Crystal	System	Functional	Remark	Standard deviation of the (+1/0) charge transition level above the VBM across sites [eV]	Standard deviation of the (0/-1) charge transition level above the VBM across sites [eV]
a-O66.67Zr33.33	Hf replacing Zr	DFT-HSE06	this method failed its lab check; a learned potential made the glass; the carrier often lies away from the defect	0.11	0.15